DFT results

DFT (r2SCAN) run on TmLaSiO5 (space group C2/c) finished: unit cell volume = 898.6 Å³, number of formula units Z = 8, volume per atom = 14.04 Å³
DFT (r2SCAN) run on Th3CeN4 (space group Cmmm) finished: unit cell volume (Z = 2) = 274.4 Å³
DFT-PBE run on U2ReH6 (space group Fm-3m) finished: unit cell volume = 378.7 Å³, number of formula units Z = 4
PET-OMat-S (machine-learned potential) run on Zr4CoRh5Sn4 (space group Pm) finished: cell volume (Z = 1) = 261.0 Å³
DFT-PBEsol run on Nb2Sr2Se7 (space group Cmc21) finished: unit cell volume = 1128 Å³, number of atoms in the cell = 44
HSE03 run on RhRuBaP2 (space group I-4m2) finished: cell volume (Z = 2) = 196.8 Å³, volume per atom = 19.68 Å³
DFT (r2SCAN) run on MgLiNaSe2 (space group I-4m2) finished: volume of the unit cell = 231.6 Å³, number of formula units Z = 2
DFT (r2SCAN) run on PtLaSi (space group I41md) finished: unit-cell volume = 266.6 Å³, number of formula units Z = 4
DFT (r2SCAN) run on ordered TiSi0.5Ge0.5 (space group Pmmm) finished: cell volume V (4 atoms) = 60.85 Å³
DFT (r2SCAN) run on BaNi2Si (space group Pmmn) finished: volume of the unit cell (Z = 2) = 157.9 Å³
PET-OMAD-S (machine-learned potential) run on Al2PdPt (space group Fm-3m) finished: unit cell volume (16 atoms) = 226.6 Å³
DFT (LDA) run on MgAg (space group Pm-3m) finished: cell volume (Z = 1) = 33.99 Å³
PET-OMat-S (machine-learned potential) run on wurtzite AlSb (space group P63mc) finished: unit cell volume = 120.9 Å³, number of formula units Z = 2, volume per atom = 30.24 Å³
DFT (r2SCAN) run on Ni6O7 (space group P-1) finished: unit cell volume = 243.9 Å³, number of formula units Z = 2, volume per atom = 9.380 Å³
r2SCAN+U run on ReMnF6 (space group C2/m) finished: unit-cell volume = 245.4 Å³, number of atoms in the cell = 16
DFT-PBEsol run on NaCs2At3 (space group P-3m1) finished: volume of the conventional unit cell (6 atoms) = 302.3 Å³, volume per atom = 50.39 Å³
DFT-PBEsol run on GeSiO4 (space group Cmmm) finished: cell volume V = 103.5 Å³, number of formula units Z = 2, volume per atom = 8.624 Å³
r2SCAN+rVV10 run on HfNi4As4 (space group Pm) finished: unit cell volume = 1040 Å³, number of formula units Z = 8, volume per atom = 14.45 Å³
hybrid DFT (HSE06) run on Ti5Rh4Ru (space group P4/mmm) finished: cell volume (10 atoms) = 145.3 Å³
DFT (r2SCAN) run on InCd2Y (space group Fm-3m) finished: volume of the unit cell = 377.0 Å³, number of formula units Z = 4, volume per atom = 23.56 Å³
optB88-vdW run on ReV2TaS8 (space group P2/m) finished: unit cell volume = 221.5 Å³, number of atoms in the cell = 12
DFT (r2SCAN) run on Au2ScRuO6 (space group C2) finished: cell volume V (40 atoms) = 530.8 Å³
DFT (r2SCAN) run on calcium azide (space group Fddd) finished: cell volume (56 atoms) = 736.4 Å³
PET-OMat-S (machine-learned potential) run on Zn4AgCd3 (space group Im-3m) finished: volume of the conventional unit cell = 291.8 Å³, number of formula units Z = 2